Calculated properties

We ran hybrid DFT (HSE06) on N vacancy in amorphous Si4O5N2 (mean over sites) (remark: this method missed its lab check in oxides; a learned potential made the glass; HSE06 spreads holes too much in silica) and found that its vertical level above valence band (charge -1 to 0) is 1.12 eV and its vertical level below conduction band (charge -1 to 0) is 4.23 eV.
When electron transport in CuSbSr [P6_3/mmc] is calculated with r²SCAN + SOC (remark: The undoped crystal's own electrons and holes change the coefficient by 10 μV/K or more up to 10²⁰ per cm³ at 300 K, up to 10²⁰ at 600 K and up to 10²¹ at 900 K, and the second set's often at heavier doping and lower temperature too. Those values, of which some even have their sign reversed, hang on the overlap, and on giving electrons and holes the same relaxation time. r2SCAN can close a real gap. HSE06 gives these bands a gap of 0.23 eV), the Seebeck coefficient at 300 K (doping 1e+19 per cm³) is -32 μV/K, the Seebeck coefficient at 300 K (doping 1e+20 per cm³) is -148 μV/K and the Seebeck coefficient at 300 K (doping 1e+21 per cm³) is -88 μV/K.
We ran DFT (r2SCAN) on K3PdH3 [P42/mnm] and found that its energy above hull is 12 meV/atom, its cohesive energy is 2.25 eV/atom and its density is 2.54 g/cm³.
When YSc3Pd8Sn4 [R-3m] is calculated with DFT (r2SCAN), the field gradient Vzz (Y) is -2.88 ×10²¹ V/m² and the field gradient's asymmetry (Y) is 0.00.
When CoFe3Ni7Pt [Pmmm] ((001)-plane biaxial strain: +0.5%) is calculated with DFT (r2SCAN), the density of states within about 0.4 eV of the Fermi level is 0.565 states/eV per atom, the spin polarisation near the Fermi level is -50.57 % and the largest spin moment on one atom is 3.143 μB.
When Ag2Au5(001) [C2/c] (11.2 Å thin film) is calculated with DFT (r2SCAN), the work function is 4.71 eV.
We ran DFT (r2SCAN) on CuGaMgRh [Pmmm] and found that its width of hyperbolic range is 0.11 eV and its mean interband ε2 from 800 to 2500 nm is 20.
We ran DFT (r2SCAN) on Br2ClIn [C2] and found that its r2SCAN gap without the coupling is 3.25 eV.
When AgAmBr6 [C2/m] is calculated with r²SCAN+rVV10, the energy above hull is 89 meV/atom, the cohesive energy is 2.78 eV/atom, the density is 5.51 g/cm³ and the formation energy with spin-orbit coupling is -0.981 eV/atom.
We ran r²SCAN with HSE06 band edges on a F vacancy defect (VF) in magnesium difluoride [Pbcn] and found that its transition level above valence band (+1/0) is 7.17 eV, its transition level below conduction band (+1/0) is 2.49 eV, its transition level above valence band (0/-1) is 8.47 eV and its transition level below conduction band (0/-1) is 1.20 eV.
When P3Tc [Pnma] is calculated with HSE06 + SOC, the undoped Seebeck coefficient (a, 600 K) is -201 μV/K, the undoped Seebeck coefficient (a, 900 K) is -93 μV/K, the undoped Seebeck coefficient (b, 600 K) is -8 μV/K, the undoped Seebeck coefficient (b, 900 K) is -92 μV/K, the undoped Seebeck coefficient (c, 600 K) is -103 μV/K and the undoped Seebeck coefficient (c, 900 K) is -52 μV/K.
We ran phonons alone in r²SCAN, at 300 K on ThB4 [P4/mbm] and found that its mean free path of electrons at 300 K in r2SCAN is 16.1 nm.
We ran SevenNet-l3i5 (machine-learned potential) on CuScTe2 [I-42d] (remark: without LO-TO splitting) and found that its top optical phonon is 226 cm⁻¹.
When Ca3Pd2Ga9 [Immm] is calculated with DFT (r2SCAN), the mean Bader basin volume (Ca) is 13.4 Å³, the mean Bader basin volume (Pd) is 20.8 Å³ and the mean Bader basin volume (Ga) is 19.5 Å³.
When Al3Ca8 [P-1] is calculated with DFT (r2SCAN), the states at the Fermi level is 0.34 per eV per atom.
We ran hybrid DFT (HSE06) on dihafnium sulfide [P6_3/mmc] (+2.4% uniaxial deformation along [11-20], cell otherwise fixed) and found that its computed band gap is 0.00 eV.
We ran DFT (r2SCAN) on SrEuCmNbO6 [P-1] and found that its mean Bader basin volume (Sr) is 16.5 Å³, its mean Bader basin volume (Eu) is 17.8 Å³, its mean Bader basin volume (Cm) is 16.8 Å³, its mean Bader basin volume (Nb) is 9.1 Å³ and its mean Bader basin volume (O) is 14.1 Å³.
When Al3Co2Pd3Zn [I4mm] is calculated with DFT (r2SCAN), the volume is 13.3 Å³ per atom.
We ran DFT (r2SCAN) on Pt5Sr [P6/mmm] ((10-10)-plane biaxial strain: +2.4%) and found that its density of states within about 0.2 eV of the Fermi level is 0.603 states/eV per atom, its energy relative to the unstrained cell is 19.67 meV/atom and its mean in-plane stress, positive in tension is 6.859 GPa.
When AuNSr2(001) [Cmcm] is calculated with DFT (r2SCAN), the surface ionization energy is 2.91 eV.
We ran DFT (LDA) on Br3ClCs2Hg [Immm] ((100)-plane biaxial strain: -0.5%) and found that its volume is 35.2 Å³ per atom.
We ran r²SCAN with HSE06 band edges on ScSi/BAs(001) (remark: this method failed a lab check: a barrier's change between two contacts on one III–V crystal; this method failed a lab check: a barrier's change between two nitrides or other such compounds on Si or Ge) and found that its electron barrier is 1.08 eV and its hole barrier is 0.68 eV.
When a S vacancy defect (VS) in BaCu6Ge2S8 [Pbcm] (4d (0.42, 0.77, 0.25), growth limit minimizing the defect's ΔHf) is calculated with r²SCAN with HSE06 band edges (remark: further charges may be stable), the formation energy with Fermi level at valence band top (charge 0) is 0.89 eV, the formation energy with Fermi level at valence band top (charge -1) is 2.86 eV and the formation energy with Fermi level at valence band top (charge -2) is 4.56 eV.
We ran r²SCAN+rVV10 on C2H3KN10O3 [P2_1/c] and found that its distance to the next valence band is 0.00 eV.
We ran PBEsol+DMFT on TaVSi2Sb2 [P4mm] and found that its largest lasting moment of a d shell in the paramagnet is 0.140 μB, its largest instantaneous moment of a d shell is 1.828 μB and its mass enhancement of the quasiparticles is 1.133.
When AuNV2 [R-3m] is calculated with DFT (r2SCAN) (remark: The state that began with all its spins parallel has lost its moments, and lies 21 meV per spin above this order in r2SCAN, which is far less than parallel spins do in the model. So its spins don't follow the model, and none of these values can be relied on), the Neel temperature is 281 K, the mean field temperature is 407 K, the Curie Weiss temperature is -781 K, the magnon bandwidth is 243 meV and the fastest magnon speed is 94 km/s.
When the 121Sb Mössbauer effect in Cs2Sb2Sn [Ibam] is calculated with r²SCAN+rVV10, the isomer shift against InSb (Sb) is -0.26 mm/s, the quadrupole coupling (Sb) is 15.79 mm/s, the field gradient Vzz (Sb) is -36.0 ×10²¹ V/m² and the field gradient's asymmetry (Sb) is 0.58.
When LaZnSbO [P4/nmm] is calculated with hybrid DFT (HSE06), the computed band gap is 0.58 eV.
When Ba7PoS6 [R-3] is calculated with hybrid DFT (HSE06), the computed least direct gap is 2.81 eV and the computed band gap with spin-orbit coupling is 2.22 eV.
We ran DFT (r2SCAN) on AsKLi2 [Pmmn] (temperature: 300 K) and found that its frequency below which heat is carried in 100 nm grains (50%) is 65 cm-1 and its frequency below which heat is carried in 100 nm grains (90%) is 138 cm-1.
When C11H13NO3 [P2_1] is calculated with r²SCAN+rVV10, the electrons per atom (filled shells, N 2p) is 2.5 and the band centre from the valence band top (filled shells, N 2p) is -6.70 eV.
When CaRh2SrZn [Imm2] is calculated with DFT (r2SCAN), the field gradient Vzz (Sr) is -6.38 ×10²¹ V/m², the field gradient's asymmetry (Sr) is 0.29, the quadrupole coupling size (Sr) is 47.1 MHz, the highest NQR line (Sr) is 7.79 MHz, the field gradient Vzz (Ca) is -2.85 ×10²¹ V/m² and the field gradient's asymmetry (Ca) is 0.76.